Calculated properties

compound, space group, functional, La 5d PDOS at EF (states/eV/La atom), La 4f PDOS at EF (states/eV/La atom), Pd 4d PDOS at EF (states/eV/Pd atom), Al 3p PDOS at EF (states/eV/Al atom)
LaPdAl3, Pnma, r2SCAN, 0.72, 0.066, 0.15, 0.25